PET-OMat-S (machine-learned potential) predicts that LaBrCl2 (Pm) has a formation energy per atom of -2.48 eV/atom.
r²SCAN predicts that α-Ag3VO4 has a formation energy per atom of -1.26 eV/atom.
DFT-LDA gives KCuTe (P4/nmm) a formation energy per atom of -0.52 eV/atom.
GGA-PBE predicts that Co3ZnC (Pm-3m) has a formation energy per atom of -0.02 eV/atom.
r²SCAN+rVV10 predicts that Zn2Ga2Te3Cl4 (P1) has a formation energy per atom of -0.93 eV/atom.
GGA-PBE gives Li2MgIrGe (R3m) a formation energy per atom of -0.38 eV/atom.
r²SCAN+rVV10 gives As2PoTe2 (Pnma) a formation energy per atom of 0.07 eV/atom.
r²SCAN gives ThCd3 (P63/mmc) a formation energy per atom of -0.19 eV/atom.
r²SCAN+rVV10 predicts that Tl2BaSe2 (R-3m) has a formation energy per atom of -1.21 eV/atom.
r²SCAN predicts that Y4ScNi2Bi (I4/mcm) has a formation energy per atom of -0.49 eV/atom.
r²SCAN gives LaZnBiSb (P4/nmm) a formation energy per atom of -0.69 eV/atom.
r²SCAN+rVV10 gives HgO (Cmcm) a formation energy per atom of -0.39 eV/atom. Experimentally, HgO (yellow, orthorhombic, Pnma) has a formation enthalpy of -90.83 kJ/mol (298 K).
LAK gives RbLi2P (Pmmn) a formation energy per atom of -0.64 eV/atom.
r²SCAN+U gives FeHf(BO3)2 (P-1) a formation energy per atom of -2.82 eV/atom.
r²SCAN predicts that EuRe4B4 (P42/n) has a formation energy per atom of -0.34 eV/atom.
r²SCAN+D4 gives Ge2As2Te5 (P-3m1) a formation energy per atom of 0.00 eV/atom.